DFT results

Q: What does LDA give for Cu1 Mo1 [No. 123]?
A: The unit cell volume (2 atoms) is 26.24 Å³ and the volume per atom is 13.12 Å³.

Task: estimate the r2SCAN result for F24 In3 Li2 Na1 Rh4 [No. 148].
Answer: unit cell volume (hexagonal axes) 1278 Å³ and number of atoms in the cell 102

Task: estimate the PBEsol result for Rh2 Y1 Zn3 [No. 28].
Answer: unit cell volume 195.4 Å³ and number of atoms in the cell 12

Q: What does r2SCAN give for GaSc4N5 [I4/m]?
A: The unit cell volume (20 atoms) is 222.5 Å³.

Q: What does r2SCAN give for Ca6CTeCl6 [P4/mmm]?
A: The unit cell volume is 372.6 Å³ and the number of atoms in the cell is 14.

Task: estimate the HSEsol result for alpha-Y2TiO5.
Answer: unit cell volume (Z = 4) 416.3 Å³

Task: estimate the rVV10 result for Nb2AgF12 [P-1].
Answer: unit cell volume (Z = 1) 219.6 Å³

Task: estimate the r²SCAN+rVV10 result for Cu4 Mn1 P2 [No. 136].
Answer: unit cell volume 185.1 Å³, number of atoms in the cell 14 and volume per atom 13.22 Å³

Task: estimate the PET-MAD-S 1.6 (machine-learned potential) result for Al1 As2 Ga2 Sb1 [No. 119].
Answer: unit cell volume 297.4 Å³ and number of formula units Z 2

Task: estimate the HSEsol result for Ga2 Y1 [No. 191].
Answer: unit cell volume 61.08 Å³, number of formula units Z 1 and volume per atom 20.36 Å³

Q: What does PBE give for Ag2 As3 Ca3 Na1 [No. 38]?
A: The unit cell volume (Z = 2) is 407.3 Å³.

Task: estimate the r²SCAN+rVV10 result for Au2InGa2 [P63/mmc].
Answer: unit cell volume (Z = 2) 198.3 Å³ and volume per atom 19.83 Å³

Q: What does r2SCAN give for Mg5 Sr1 [No. 191]?
A: The unit cell volume is 167.3 Å³ and the number of formula units Z is 1.

Q: What does PBE give for CuPt-ordered InGaSb2 [R3m]?
A: The unit cell volume (hexagonal axes, 12 atoms) is 399.1 Å³ and the volume per atom is 33.26 Å³.

Q: What does PET-OMat-S (machine-learned potential) give for MnFePdNi5 [Amm2]?
A: The unit cell volume (Z = 2) is 189.0 Å³.

Q: What does PET-OMAD-S (machine-learned potential) give for Br2 Cl3 In1 K4 [No. 12]?
A: The unit cell volume is 646.4 Å³ and the number of formula units Z is 2.